Simulation summary

compound	space group	system	functional	remark	result
magnesium aluminium oxide	Cmcm	phosphorus-for-magnesium substitution, 16.7% P	GGA-PBEsol	-	cell spin magnetic moment 1 μB; largest local magnetic moment (spin contribution) 0.266 μB
SnTi2PbO6	Amm2	-0.5% uniaxial strain along [100]	mBJ	-	calculated Eg^dir 1.907 eV
RuNiNaF6	C2/m	-	HSE06	-	calculated direct band gap 2.53 eV
Sb2AsS2	C2/m	-	r2SCAN+rVV10	-	hole effective mass at 10° from the c axis 0.21 m0; mh at 10° to the (100) plane normal 0.37 m0; hole mass along the b-axis 0.78 m0
AsS2	P-1	-	r2SCAN+rVV10	-	stiffness coefficient c45 3.1 GPa; stiffness coefficient c46 -1.2 GPa; stiffness coefficient c56 12.1 GPa
MoTaTi2	Immm	-	r²SCAN	-	DOS at the Fermi level 1.10 per eV per atom
AlCa2SbO6	P2_1/c	at 300 K	r²SCAN	-	third-order force as a percentage of the second-order force for classical thermal displacements 13; four-phonon percentage of the total scattering rate of heat-carrying phonons 7; percentage contribution of tunneling to thermal conductivity 7
MoInCa2O6	C2/m	-	r2SCAN+U shifted to the HSE06 gap	-	n (λ = 589 nm, E at 29° to b) 2.20; n (λ = 589 nm, E at 34° to c) 2.22; real part of the refractive index at 589 nm with the electric field 54° off the a axis 2.36
Pm-3m TbMg(110) on Ama2 Sr2SnS4(100)	-	-	r2SCAN+rVV10	-	smallest cross-interface atomic separation 2.33 angstrom; potential step due to the interface dipole 1.37 eV
Mo5Ge3	I4/mcm	-	r²SCAN	-	magnetization M 0.00 μB/atom
dicobalt silicide	P6_3/mmc	-	r²SCAN	without LO-TO splitting	highest Γ-point phonon frequency 432 cm⁻¹
tetragonal lanthanum oxide fluoride	-	vacancy on the oxygen sublattice	r2SCAN with HSE06 band edges	further charges may be stable	PL FWHM (300 K, hole capture, initial charge +1) 0.66 eV
Al4Cu4Sr	I4/m	-	r²SCAN	-	unscreened intraband plasma energy 3.08 eV; smallest principal value of unscreened ħω_p 2.64 eV; lowest plasmon frequency 12.50 eV; −ε1/ε2 at 633 nm 0.09; solar absorptance of an opaque sample 39 %; daylight transmittance of a 10 nm film 17 %
zirconium(IV) oxide	P2_1/c	vacancy-assisted diffusion of substitutional chlorine on oxygen sites, monoclinic, q = +1	HSE06	At the highest saddle the closed shell isn't the lowest electronic state	E_mig within the (1 0 0) plane 2.58 eV
ZnPbRbBr5	C2/c	-	r2SCAN+rVV10	-	main component Vzz of the EFG tensor at Rb 3.92 ×10²¹ V/m²; quadrupole asymmetry parameter for rubidium 0.57; Rb quadrupolar coupling constant CQ (absolute value) 12.6 MHz; highest Rb NQR frequency 6.66 MHz; main component Vzz of the EFG tensor at Pb -22.1 ×10²¹ V/m²; quadrupole asymmetry parameter for lead 0.19
MgCaSr	Pnma	-	r²SCAN	-	quadrupole asymmetry parameter for magnesium 0.98; Mg quadrupolar coupling constant CQ (absolute value) 0.538 MHz; highest Mg NQR frequency 0.143 MHz
amorphous Al0.75Ge0.2Zr0.05Ox	-	-	r2SCAN+rVV10	a learned potential made the glass	density 3.68 g/cm³
Hf2Ru3Ni	R-3m	-	GGA-PBEsol	-	K0 235 GPa
cobalt thiophosphate	C2/m	-	revPBE+D3	-	sound velocity, longitudinal 5.13 km s⁻¹; transverse sound speed cT 2.94 km s⁻¹; Debye temperature TD 356 K
B2 ruthenium monoaluminide	Pm-3m	-1.5% uniaxial strain along [111]	rev-vdW-DF2	-	lowest ω_opt(Γ) (< 0 if imaginary) 303.3 cm⁻¹
MgAlB4	Pbam	-	r²SCAN	-	real relative permittivity (n² − k²) at 633 nm 1.7; Im(ε) at 633 nm 13
Sc4InSnC2	P-6m2	-	HSE06	without LO-TO splitting	highest Γ-point phonon frequency 569 cm⁻¹
Al2GaTi3	Cmmm	-	HSE12s	-	lowest ω_opt(Γ) (< 0 if imaginary) 178.2 cm⁻¹
AuPtTi2	P4/mmm	-	r²SCAN	-	magnetization M 0.00 μB/atom
c-elemental silicon	-	defect pair of substitutional bismuth and a single vacancy	HSE06	another spin is within 0.1 eV	net spin moment at charge +1 2 μB; net spin moment at charge 0 1 μB; net spin moment at charge -1 2 μB
Zn4AgPt5	P4/mmm	-	r²SCAN	-	small-sphere absorption in water over the 400–700 nm range 20 μm²/μm³; small-sphere absorption in water over the 700–1350 nm range 5.5 μm²/μm³
Cd2PbK2Te4	C2/m	+2% uniaxial strain along [100]	r²SCAN	-	calculated band gap Eg 1.34 eV
PbCa3Se4	Pm-3m	-	HSE06	-	calculated band gap Eg 1.43 eV
NpZnKSe3	Cmcm	-	r2SCAN+rVV10	-	calculated direct band gap 0.81 eV
TaHfGdO6	Pna2_1	-	r²SCAN	-	enthalpy of formation -3.60 eV per atom
CaTe (100) on PbSe (100)	-	-	r2SCAN+rVV10	-	work of separation per unit area 0.83 J/m²; smallest cross-interface atomic separation 3.00 angstrom
Al2VNb	P4/mmm	-	r²SCAN	-	small-sphere absorption in water over the 400–700 nm range 16 μm²/μm³; small-sphere absorption in water over the 700–1350 nm range 4.1 μm²/μm³